Task: estimate the r2SCAN meta-GGA result for TaNbAs₂ in #7.
Answer: average bond length from Ta to its 6 closest atoms 2.621 Å and average bond length from Nb to its 6 closest atoms 2.623 Å